Computed values

compound, symmetry, system, method, remark, result
Cu2ZrTeSeS, C2/m, -, r²SCAN, -, elastic constant C11 87.6 GPa; elastic constant C12 31.0 GPa; elastic constant C13 26.1 GPa; elastic constant C22 103 GPa; elastic constant C23 26.4 GPa; elastic constant C33 48.6 GPa
Ca-Ni-Pd-Sn compound Ca2Ni3PdSn4, P-4m2, -, r²SCAN, -, absolute value of eQV_zz/h at the palladium nucleus 59.4 MHz; highest pure quadrupole resonance frequency of palladium 17.8 MHz
AlB4N4P, R3m, shear strain of +3.6% between the [11-20] and [1-100] directions, GGA-PBEsol, -, density of states within about 0.2 eV of the Fermi energy 0.049 states/eV per atom; E_strain 5.225 meV atom⁻¹; tangential stress 6.129 GPa
copper molybdenum telluride Cu2MoTe4, I-42m, -, r2SCAN with spin–orbit coupling, "The undoped crystal's own electrons and holes change the coefficient by 10 μV/K or more up to 10¹⁹ per cm³ at 600 K and up to 10²⁰ at 900 K, and the second set's often at heavier doping and lower temperature too. Those values hang on the gap, and on giving electrons and holes the same relaxation time. r2SCAN usually makes a gap too narrow. HSE06 gives these bands a gap of 0.71 eV", "intrinsic Seebeck coefficient along the a axis at 300 K 314 uV/K; intrinsic Seebeck coefficient along the a axis at 600 K 198 uV/K; intrinsic Seebeck coefficient along the a axis at 900 K 171 uV/K; S_c (undoped, 300 K) 216 uV/K; S_c (undoped, 600 K) 40 uV/K; S_c (undoped, 900 K) -33 uV/K"
Y-Ni-In compound Y2Ni2In, P4/mbm, "(201) face, Ni-terminated, with Y beneath", r²SCAN, -, perpendicular relaxation of the outermost nickel atoms away from the slab's central plane -0.28 Å
"amorphous indium-gallium-zinc-oxygen (14.3 at.% In, 14.3 at.% Ga, 14.3 at.% Zn and 57.1 at.% O)", -, "Ni interstitial (Ni_i), site average, EF = Ev, relative to fcc Ni metal", r²SCAN, the same calculation in HSE06 failed its lab check; a learned potential made the glass, defect formation energy (q = +3) -2.67 eV; defect formation energy (q = +2) -2.39 eV; defect formation energy (q = +1) -0.66 eV; defect formation energy (q = 0) 1.55 eV
Zr4C2SO, R-3m, -, r²SCAN, -, enthalpy of formation -1.8 eV atom⁻¹
non-crystalline Se42Te38Ge20, -, -, r2SCAN+rVV10, a learned potential made the glass; this method failed its lab check; its conductivities tend to be low, k_AF (T = 300 K) 0.126 W m⁻¹ K⁻¹; thermal diffusivity at 300 K 0.104 mm²/s
barium hafnium oxide Ba5Hf4O13, I4/mmm, [001] axis strained uniaxially by +1%, CHGNet 0.3.0 (machine-learned potential), -, V/N 16 Å³ per atom
barium indium phosphide BaIn2P2, R-3m, -, r2SCAN+rVV10, -, theoretical density 5.13 g/cm^3; E_hull (compound itself excluded from the hull) 7 meV atom⁻¹; cohesion energy 3.69 eV atom⁻¹
Sm-Fe-Ga compound Sm6Fe2Ga, Immm, -, r²SCAN, -, K_0 48 GPa
TaPt3, Pmmn, -, r²SCAN, -, ratio of absorption cross-section to particle volume for a small sphere suspended in water at wavelengths of 400 to 700 nm 7.5 μm²/μm³; ratio of absorption cross-section to particle volume for a small sphere suspended in water at wavelengths of 700 to 1350 nm 3.8 μm²/μm³
niobium aluminum carbide Nb3AlC, Cmcm, "neutral Nb-site vacancy (15-fold site), vs. pure elements, 30 atoms/cell", r²SCAN, -, formation enthalpy 3.9 eV
potassium lithium manganese sulfide KLiMnS2, I-4m2, -, r²SCAN, -, average electron effective mass 2.50 mₑ
Hf2SnC MAX phase, -, -, PBE0, -, V/N 17 Å³ per atom
barium strontium gold oxide BaSr4Au2O8, I4/mmm, "H interstitial defect, under the most favorable growth conditions for the defect", r2SCAN with HSE06 band edges, -, defect formation energy with E_F halfway between the VBM and CBM 1.10 eV